Calculated properties

r²SCAN predicts that Sc2ZrRh3Si3 [Amm2] has a single-crystal elastic constant C44 of 93.0 GPa, a single-crystal elastic constant C55 of 104 GPa and a single-crystal elastic constant C66 of 106 GPa. r²SCAN+rVV10 gives CsHg3Bi [Cmcm] a heat of formation of -0.25 eV per atom.